DFT results

DFT-HSE06 gives W replacing Si in Si$_{36.36}$N$_{18.18}$O$_{45.45}$ glass (remark: this method failed its lab check in oxides; a learned potential made the glass; HSE06 spreads holes too much in silica) a site-to-site standard deviation of the ε(+2/+1) transition level relative to the valence band maximum of 0.58 eV, a site-to-site standard deviation of the ε(+1/0) transition level relative to the valence band maximum of 0.50 eV and a site-to-site standard deviation of the ε(0/-1) transition level relative to the valence band maximum of 0.60 eV.